r²SCAN+rVV10 run on Rb₄As₂S₅ in Cm finished: centre of gravity of the occupied S 3p states with respect to the top of the valence band = -1.65 eV
r2SCAN meta-GGA run on SnV₂O₇ (tin vanadium oxide) in Pa3̄ finished: ΔH_f = -2.3 eV atom⁻¹
r²SCAN+rVV10 run on YbAg3Cl6 in P-1 finished: hole effective mass at 12° from [111̄] = 2.8 m_0, hole effective mass at 25° from [11̄0] = 4.4 m_0, m_h at 20° to the (001) plane normal = 7.5 m_0
r2SCAN meta-GGA run on NbIr₃–Ga₂AsP(110) interface finished: interface energy E_int = 0.92 J m-2
r²SCAN+rVV10 run on orthorhombic PtSi(100)/tetragonal MoSi₂(101) stack, coincidence cell 4 finished: W_sep = 3.05 J m-2, minimum atom–atom distance between film and substrate = 2.35 Å, contact potential difference = -0.0668 eV
r2SCAN meta-GGA run on V₂FePt₉ intermetallic in P4/mmm finished: average Bader volume per V atom = 9.1 Å^3, average Bader volume per Fe atom = 9.7 Å^3, average Bader volume per Pt atom = 16.6 Å^3
r²SCAN+rVV10 run on amorphous SnO₂–In₂O₃–Ga₂O₃ (77.3 mol% SnO₂, 17.8 mol% In₂O₃, 4.9 mol% Ga₂O₃) (remark: a learned potential made the glass; this method failed its lab check; its conductivities tend to be low) finished: κ_AF at 600 K = 0.940 W m-1 K-1
MACE-MPA-0 (machine-learned potential) run on NbAu₂ intermetallic in P6/mmm, (101̄0) face, slab thickness = 4.0 Å finished: surface energy per unit area = 1.4 J m-2
r2SCAN meta-GGA run on Mg2ZnIn8 in P4/mmm finished: shear modulus = 7.2 GPa, Young modulus = 20.4 GPa, transverse contraction ratio = 0.42, D_calc = 6.45 g/cm^3, bulk modulus (K) = 45.1 GPa, universal elastic anisotropy index = 1.9
DFT-LDA run on L12 Ni₃Ti in Pm3̄m finished: min. optical phonon freq. at Γ (imag. as negative) = 209.9 cm⁻¹
r²SCAN+rVV10 run on Si₃CCl₇ in C2/c finished: main component V_zz of the EFG tensor at C = -0.49 ×10²¹ V/m², C quadrupolar asymmetry parameter η_Q = 0.25
r²SCAN + spin-orbit coupling run on Ga₃AsTeSe₂ in Cm, hole carriers (remark: The undoped crystal's own electrons and holes change the coefficient by 10 μV/K or more up to 10¹⁸ per cm³ at 600 K and up to 10¹⁹ at 900 K, and the second set's often at heavier doping and lower temperature too. Those values, of which some even have their sign reversed, hang on the gap, and on giving electrons and holes the same relaxation time. r2SCAN usually makes a gap too narrow. HSE06 gives these bands a gap of 0.85 eV) finished: S (900 K, doping 1e+18 cm⁻³) = -103 uV/K, S (900 K, doping 1e+19 cm⁻³) = 302 uV/K, S (900 K, doping 1e+20 cm⁻³) = 232 uV/K, S (900 K, doping 1e+21 cm⁻³) = 76 uV/K
r²SCAN+rVV10 run on Pa-3 CuS2(100) on I4/mmm K2MgH4(001) (remark: this method failed a lab check: work of separation) finished: W_sep = 0.32 J m-2
r2SCAN meta-GGA run on Ba2Be2PuO6 in R-3m finished: modulus of the Pu atomic spin moment with SO coupling = 3.37 Bohr magnetons, total spin magnetization with SOC = 3.84 μB per formula unit
r²SCAN + spin-orbit coupling run on Mg₂HgSe₃ (magnesium mercury selenide) in Cc finished: thermoelectric power of the undoped crystal at 900 K = -713 uV/K
r2SCAN meta-GGA run on Ca₂AuSi (calcium gold silicide) in P2₁/m finished: reflectance trough wavelength = 400 nm, reflectance at the dip = 36 %
r2SCAN meta-GGA run on MnIn2Zr2S6 in C2/m finished: gravimetric heat capacity at constant volume (298 K) = 0.389 J g⁻¹ K⁻¹
r²SCAN+U run on LaMn₃Cr₄O₁₂ (lanthanum manganese chromium oxide) in Im3̄ finished: bulk-to-shear modulus ratio = 1.92, longitudinal sound velocity = 8.02 km s⁻¹, transverse wave speed c_T = 4.45 km s⁻¹, average sound velocity = 4.95 km s⁻¹, θ_Debye = 681 K, theoretical minimum κ_L = 2.0 W m-1 K-1
GGA-PBEsol run on CdPb₃TeSe₃ in P4mm finished: average DOS within approximately ±0.4 eV of the Fermi level = 0.109 states/eV per atom
HSE06 + spin-orbit coupling run on BaIn₂P₂ (barium indium phosphide) in P2₁/m, hole carriers finished: S (600 K, doping 1e+18 cm⁻³) = 559 uV/K, S (600 K, doping 1e+19 cm⁻³) = 362 uV/K, S (600 K, doping 1e+20 cm⁻³) = 176 uV/K, S (600 K, doping 1e+21 cm⁻³) = 46 uV/K
r2SCAN meta-GGA run on SrHfV₂O₈ (strontium hafnium vanadium oxide) in C2/m finished: ΔH_f = -3.1 eV atom⁻¹
r2SCAN meta-GGA run on RhPS in P2₁3, T = 300 K finished: median mean free path Λ of thermal energy carriers = 200 nm, median phonon group velocity (heat-carrying modes) = 3.9 km s⁻¹, κ-weighted median phonon relaxation time = 39 ps
HSE06 + spin-orbit coupling run on ScAl3C3 in P63/mmc finished: undoped conductivity σ divided by scattering time τ at 600 K = 0.0054 ×10¹⁸ per Ω m s, undoped conductivity σ divided by scattering time τ at 900 K = 0.11 ×10¹⁸ per Ω m s
GGA-PBEsol run on OsCs₂Cl₅Br in I4mm, (100) face, slab thickness = 14.6 Å finished: calculated electronic band gap = 0.0 eV
r²SCAN+rVV10 run on C₈H₅NO₄ in Pna2₁ finished: electron density-of-states effective mass = 8.5 m_0, N_c at room temperature = 6.2e+20 per cm³, energy difference between the first and second conduction bands = 0.00 eV, m_h* = 20 m_0, density of states effective mass of holes = 19 m_0, 300 K effective density of valence-band states N_V = 2.1e+21 per cm³
r2SCAN meta-GGA run on TaAlPbSrO₆ in F4̄3m finished: B_0 = 190 GPa
r2SCAN meta-GGA run on Mg7Si2O8(OH)6 in P63 finished: shear modulus = 70.7 GPa, Young modulus = 173 GPa, transverse contraction ratio = 0.23, D_calc = 2.98 g/cm^3, bulk modulus (K) = 105 GPa, universal elastic anisotropy index = 0.07 [measured: density 2.96 g/cm³ (Phase A, calculated from crystal structure)]
r²SCAN+U run on MoCr₃La₂Sr₂O₁₂ in C2/m, (113̄) face, top layer 4 O, then O, from the bulk band edges finished: CBM depth below vacuum = 4.0 eV
r2SCAN meta-GGA run on Y3Zn4Ga2 in C2/m finished: B_0 = 78 GPa
HISS run on BaCuInSi2 in I-4m2, on the lattice of BaCuAlSi2 finished: average DOS within approximately ±0.2 eV of the Fermi level = 0.132 states/eV per atom
r²SCAN+U run on YCrO₃ (yttrium chromite) in R3̄c finished: electron effective mass = 1.20 m_0
r2SCAN meta-GGA run on Y2Pd5Ga4 in Fmmm finished: color coordinate L* = 76, CIELAB a* (+ red, − green) = 3, b* (CIELAB color) = 13, chroma in the CIE L*a*b* colour space = 13